Calculated properties

Compound, Symmetry, Method, Bulk modulus [GPa]
Ti-Rh-Ni compound Ti6RhNi, "Pm-3, no. 200", MACE-MPA-0 (machine-learned potential), 133
vanadium(IV) sulfide (VS2), "I-4m2, no. 119", r2SCAN, 49
lanthanum vanadium nitride LaVN3, "P1, no. 1", r2SCAN, 109
Nb6RhAu, Pm-3, PBEsol, 210
C20H34N4O18U2, "P-1, no. 2", r2SCAN+rVV10, 18
hafnium titanium nitride HfTi2N3, "Immm, no. 71", r2SCAN, 280
Ba3SnO5, I4/mcm, r2SCAN, 68
La-Y-Ag compound LaYAg2, "P4/mmm, no. 123", PBEsol, 66
Bi3Sb2Te2, "C2/m, no. 12", PET-OMAD-S (machine-learned potential), 41
Sc-Ru-Cd compound Sc2RuCd, "Pm-3m, no. 221", r2SCAN+rVV10, 109
potassium iridium germanide K2Ir3Ge3, "Cmcm, no. 63", r2SCAN, 48
barium manganese phosphide BaMnP, "P4/nmm, no. 129", r2SCAN+rVV10, 33